{"formula": "monoclinic C26H20N2O4Te4", "sg": "C2/c", "xc": "optB88-vdW", "orientationally averaged effective hole mass (harmonic average) [m_e]": 6.439}